crystal; space group; functional; conventional cell volume [Å³]; number of formula units Z
Pb2SSe; P4/nmm; SevenNet-l3i5 (machine-learned potential); 228.9; 2